According to DFT-r2SCAN, Ag₃La₄Ru₂ [C2/c] has an energy above hull of 85 meV/atom, a cohesive energy of 4.30 eV/atom, a states at Fermi level of 0.78 per eV per atom, an unenhanced Sommerfeld coefficient of 16.56 mJ/(mol K²) and a density of 7.58 g/cm³.
At the DFT-r2SCAN level, Al₂CuFeIr₂Zr₂ [P4̄m2] shows an energy above hull of 77 meV/atom, a cohesive energy of 5.86 eV/atom, a states at Fermi level of 0.53 per eV per atom, an unenhanced Sommerfeld coefficient of 10.00 mJ/(mol K²), a density of 9.98 g/cm³ and a formation energy with spin-orbit coupling of -0.685 eV/atom.
According to r2SCAN+rVV10, Ca₂NpTe₆Tl₃ [C2/m] has an energy above hull of 74 meV/atom, a cohesive energy of 3.63 eV/atom, a states at Fermi level of 0.20 per eV per atom, an unenhanced Sommerfeld coefficient of 5.6 mJ/(mol K²), a density of 6.84 g/cm³ and a formation energy with spin-orbit coupling of -0.985 eV/atom.
At the DFT-r2SCAN level, MgNiPdSn [F4̄3m] shows an energy above hull of 57 meV/atom, a cohesive energy of 3.85 eV/atom, a states at Fermi level of 0.42 per eV per atom, an unenhanced Sommerfeld coefficient of 3.92 mJ/(mol K²), a density of 8.21 g/cm³ and a formation energy with spin-orbit coupling of -0.414 eV/atom.
At the DFT-r2SCAN level, LaPdPt2Ga2 [P-3m1] shows an energy above hull of 0.0 meV/atom, a cohesive energy of 5.18 eV/atom, a states at Fermi level of 0.37 per eV per atom, an unenhanced Sommerfeld coefficient of 5.16 mJ/(mol K²), a density of 11.43 g/cm³ and a formation energy with spin-orbit coupling of -0.983 eV/atom.
At the PBEsol+DMFT level, V2Rh3 [Immm] shows an electronic heat capacity coefficient γ of 16.140 mJ/(mol K²).
According to PBEsol+DMFT, Nb₅TaTiV₅ [P2/m] has an electronic heat capacity coefficient γ of 66.71 mJ/(mol K²).
At the r2SCAN+rVV10 level, AgSc₂Se₄ [Fd3̄m] shows an energy above hull of 71 meV/atom, a cohesive energy of 4.57 eV/atom, a states at Fermi level of 0.37 per eV per atom, an unenhanced Sommerfeld coefficient of 6.09 mJ/(mol K²) and a density of 4.96 g/cm³.
According to DFT-r2SCAN, Ti2Nb4Mo3 [P-3m1] has an energy above hull of 54 meV/atom, a cohesive energy of 5.82 eV/atom, a states at Fermi level of 1.21 per eV per atom, an unenhanced Sommerfeld coefficient of 25.74 mJ/(mol K²) and a density of 8.31 g/cm³.
According to PBEsol+DMFT, Ni₆TaV [Cmmm] has an electronic heat capacity coefficient γ of 13.704 mJ/(mol K²).
According to DFT-r2SCAN, Ca3Ga4Ge4 [Immm] has an energy above hull of 134 meV/atom, a cohesive energy of 3.40 eV/atom, a states at Fermi level of 0.29 per eV per atom, an unenhanced Sommerfeld coefficient of 7.5 mJ/(mol K²) and a density of 4.87 g/cm³.
At the r2SCAN+rVV10 level, CdSn2As2 [R-3m] shows an energy above hull of 40 meV/atom, a cohesive energy of 2.98 eV/atom, a states at Fermi level of 0.26 per eV per atom, an unenhanced Sommerfeld coefficient of 3.05 mJ/(mol K²), a density of 6.85 g/cm³ and a formation energy with spin-orbit coupling of -0.100 eV/atom.